Compound & Space group & Theory & Result \\
\hline
ZrPtGe & Pnma, orthorhombic & DFT (r2SCAN) & Q_LSP (−ε′/ε″) at 633 nm 0.00; optical reflectance for 633 nm light 54 %; visible light transmission (VLT) at 10 nm film thickness 22 %; 633 nm reflectivity contrast between light polarizations 3 points \\
Ac2GeTe7 & Cmm2, orthorhombic & r²SCAN+D4 & Q_LSP (−ε′/ε″) at 633 nm 0.00; optical reflectance for 633 nm light 42 %; solar absorption efficiency of a flat surface 47 %; visible light transmission (VLT) at 10 nm film thickness 62 % \\